DFT results

Task: estimate the r²SCAN+U result for Mg2InMoO6 in P1 (at 600 K).
Answer: lattice contribution to the thermal conductivity along a within one grain of size 100 nm 2.6 W/m·K, lattice thermal conductivity along the b axis within a single 100 nm grain 2.7 W/m·K and phonon thermal conductivity in the c direction inside one 100 nm grain 2.6 W/m·K

Q: What does r2SCAN give for Au1 I4 K1 O12 in C2 (at 300 K)?
A: The lattice contribution to the thermal conductivity along a within one grain of size 100 nm is 0.87 W/m·K, the lattice thermal conductivity along the b axis within a single 100 nm grain is 0.46 W/m·K and the phonon thermal conductivity in the c direction inside one 100 nm grain is 0.88 W/m·K.

Task: estimate the r2SCAN result for the manganese gallium chromium selenide Mn2GaCr3Se8 in R-3m (at 600 K).
Answer: lattice contribution to the thermal conductivity along a within one grain of size 100 nm 2.2 W/m·K, lattice thermal conductivity along the b axis within a single 100 nm grain 2.2 W/m·K and phonon thermal conductivity in the c direction inside one 100 nm grain 2.0 W/m·K

Q: What does r2SCAN give for the tantalum nickel sulfide Ta2Ni3S8 in Pbam (at 600 K)?
A: The lattice contribution to the thermal conductivity along a within one grain of size 100 nm is 1.6 W/m·K, the lattice thermal conductivity along the b axis within a single 100 nm grain is 1.2 W/m·K and the phonon thermal conductivity in the c direction inside one 100 nm grain is 12 W/m·K.

Task: estimate the r2SCAN result for osmium ditelluride (OsTe2) in Pnnm (at 600 K).
Answer: lattice contribution to the thermal conductivity along a within one grain of size 100 nm 8.5 W/m·K, lattice thermal conductivity along the b axis within a single 100 nm grain 7.4 W/m·K and phonon thermal conductivity in the c direction inside one 100 nm grain 12 W/m·K

Task: estimate the r2SCAN result for Bi1 O5 P1 Pb1 in P-1 (at 300 K).
Answer: lattice contribution to the thermal conductivity along a within one grain of size 100 nm 1.0 W/m·K, lattice thermal conductivity along the b axis within a single 100 nm grain 1.1 W/m·K and phonon thermal conductivity in the c direction inside one 100 nm grain 1.3 W/m·K

Task: estimate the r2SCAN result for ordered Ga0.2Al0.8P in Imm2 (at 600 K).
Answer: lattice contribution to the thermal conductivity along a within one grain of size 100 nm 13 W/m·K, lattice thermal conductivity along the b axis within a single 100 nm grain 6.4 W/m·K and phonon thermal conductivity in the c direction inside one 100 nm grain 8.4 W/m·K

Q: What does r²SCAN+U give for the strontium lanthanum cobalt oxide SrLaCoO4 in I4mm (at 600 K)?
A: The lattice contribution to the thermal conductivity along a within one grain of size 100 nm is 3.1 W/m·K, the lattice thermal conductivity along the b axis within a single 100 nm grain is 3.1 W/m·K and the phonon thermal conductivity in the c direction inside one 100 nm grain is 2.5 W/m·K.

Q: What does r2SCAN give for the calcium copper magnesium oxide CaCuMg14O16 in Pmmm (at 300 K)?
A: The lattice contribution to the thermal conductivity along a within one grain of size 100 nm is 8.8 W/m·K, the lattice thermal conductivity along the b axis within a single 100 nm grain is 8.8 W/m·K and the phonon thermal conductivity in the c direction inside one 100 nm grain is 7.0 W/m·K.

Q: What does r²SCAN+U give for the barium strontium iron oxide Ba2SrFe2O6 in I4/mmm (at 600 K)?
A: The lattice contribution to the thermal conductivity along a within one grain of size 100 nm is 2.8 W/m·K, the lattice thermal conductivity along the b axis within a single 100 nm grain is 2.8 W/m·K and the phonon thermal conductivity in the c direction inside one 100 nm grain is 1.4 W/m·K.

Task: estimate the r²SCAN+U result for MnInCrO4 in Imma (at 300 K).
Answer: lattice contribution to the thermal conductivity along a within one grain of size 100 nm 9.8 W/m·K, lattice thermal conductivity along the b axis within a single 100 nm grain 9.1 W/m·K and phonon thermal conductivity in the c direction inside one 100 nm grain 7.8 W/m·K

Q: What does r2SCAN give for thallium pentaphosphide (TlP5) in Pmc2_1 (at 300 K)?
A: The lattice contribution to the thermal conductivity along a within one grain of size 100 nm is 1.8 W/m·K, the lattice thermal conductivity along the b axis within a single 100 nm grain is 0.16 W/m·K and the phonon thermal conductivity in the c direction inside one 100 nm grain is 0.39 W/m·K.

Task: estimate the r2SCAN result for O4 Rh1 Sb1 in P2_1/c (at 300 K).
Answer: lattice contribution to the thermal conductivity along a within one grain of size 100 nm 14 W/m·K, lattice thermal conductivity along the b axis within a single 100 nm grain 12 W/m·K and phonon thermal conductivity in the c direction inside one 100 nm grain 16 W/m·K

Q: What does r²SCAN+rVV10 give for hexagonal barium bromide in P-62m (at 300 K)?
A: The lattice contribution to the thermal conductivity along a within one grain of size 100 nm is 0.49 W/m·K, the lattice thermal conductivity along the b axis within a single 100 nm grain is 0.49 W/m·K and the phonon thermal conductivity in the c direction inside one 100 nm grain is 0.65 W/m·K.

Task: estimate the r2SCAN result for Ca2NCl in R-3m (at 300 K).
Answer: lattice contribution to the thermal conductivity along a within one grain of size 100 nm 7.3 W/m·K, lattice thermal conductivity along the b axis within a single 100 nm grain 7.3 W/m·K and phonon thermal conductivity in the c direction inside one 100 nm grain 3.1 W/m·K

Q: What does r2SCAN give for AlOF in Pnma (at 300 K)?
A: The lattice contribution to the thermal conductivity along a within one grain of size 100 nm is 5.2 W/m·K, the lattice thermal conductivity along the b axis within a single 100 nm grain is 4.3 W/m·K and the phonon thermal conductivity in the c direction inside one 100 nm grain is 4.4 W/m·K.